[r2SCAN+rVV10] monoclinic C₁₁H₁₅N₅O₃S (#4): electron mass (along c) = 12 m_e, electron mass (along b) = 20 m_e
[r2SCAN+rVV10] monoclinic KYGeS₄ (#4): electron mass (along b) = 0.57 m_e, electron mass (at 2° from a) = 2.7 m_e, electron mass (at 2° from the normal to the ab plane) = 46 m_e
[r2SCAN+rVV10] monoclinic RbPuSn₂F₈ (#10): electron mass (along b) = 12 m_e
[r2SCAN meta-GGA] orthorhombic Sc₃AlO₆ (#36): electron mass (along a) = 1.8 m_e, electron mass (along c) = 4.7 m_e, electron mass (along b) = 9.1 m_e
[r2SCAN meta-GGA] RbBe2P3O10 (C2/c): electron mass (at 5° from a) = 0.53 m_e, electron mass (along b) = 0.55 m_e, electron mass (at 5° from the normal to the ab plane) = 0.57 m_e
[r2SCAN+rVV10] orthorhombic AlNS₂Cl₄ (#62): electron mass (along b) = 3.8 m_e, electron mass (along c) = 15 m_e, electron mass (along a) = 21 m_e
[r2SCAN+U+rVV10] C6H10CoO6 (C2/c): electron mass (at 18° from the normal to the bc plane) = 7.1 m_e, electron mass (at 18° from c) = 28 m_e, electron mass (along b) = 30 m_e
[r2SCAN+rVV10] monoclinic Sr₂Cu₂ThSe₅ (#12): electron mass (at 3° from [10−1]) = 0.38 m_e, electron mass (along b) = 0.46 m_e, electron mass (at 18° from [101]) = 1.3 m_e
[r2SCAN+rVV10] triclinic C₂₀H₂₂B₂N₂O₁₄ (#2): electron mass (along a) = 2.9 m_e
[r2SCAN meta-GGA] rhombohedral Li₄YNp₃S₈ (#166): electron mass (in the ab plane) = 0.34 m_e, electron mass (along c) = 0.60 m_e
[r2SCAN meta-GGA] triclinic Ag₄B₉Se₉ (#2): electron mass (at 16° from [111]) = 0.32 m_e, electron mass (at 9° from [11−1]) = 0.52 m_e, electron mass (at 15° from [1−10]) = 0.83 m_e
[r2SCAN+rVV10] triclinic FrSnS₃ (#2): electron mass (at 20° from c) = 0.48 m_e, electron mass (at 10° from a) = 1.1 m_e, electron mass (at 13° from the normal to the ac plane) = 4.2 m_e
[r2SCAN+U] rhombohedral KU₂(PO₄)₃ (#167): electron mass (in the ab plane) = 17 m_e, electron mass (along c) = 8.6 m_e
[r2SCAN+U] monoclinic Ba₂Co(OH)₆ (#14): electron mass (along b) = 23 m_e
[r2SCAN meta-GGA] chenite (Pb₄Cu(SO₄)₂(OH)₆): electron mass (at 11° from [011]) = 20 m_e, electron mass (at 12° from a) = 44 m_e
[r2SCAN+rVV10] Bi3CrSe6 (P21/m): electron mass (at 8° from a) = 0.40 m_e, electron mass (along b) = 0.66 m_e, electron mass (at 8° from the normal to the ab plane) = 2.7 m_e